{"compound": "Cu9S5", "space_group": "No. 166", "method": "r2SCAN meta-GGA", "average potential for lithium uptake down to 0.05 V [V]": 1.37, "specific capacity Q for Li at potentials ≥ 0.05 V [mAh/g]": 531, "ΔV/V0 after Li uptake to a lower cutoff of 0.05 V [%]": 98}